Computed values

With mBEEF, we obtain for WRh<sub>3</sub> [I4/mmm, no. 139] a unit cell volume of 220.8 Å³ and a number of formula units Z of 4. With HSE06+D3(BJ), we obtain for I [I4/mmm, no. 139] a volume of the conventional unit cell of 69.39 Å³, a number of atoms in the cell of 2 and a volume per atom of 34.70 Å³. With HSE06+D3, we obtain for PbCd<sub>7</sub>Cl<sub>12</sub>F<sub>6</sub> [P312, no. 149] a conventional cell volume (Z = 1) of 555.4 Å³. Calculations on NaCdBr3 [R-3] with HSE06 yield a volume of the unit cell (hexagonal axes, Z = 6) of 893.4 Å³.